DFT results

Q: What does r2SCAN give for As4Pd4Ti3 [No. 6]?
A: The product of resistivity and electron mean free path along the least favourable axis is 186 ×10⁻¹⁶ Ω m².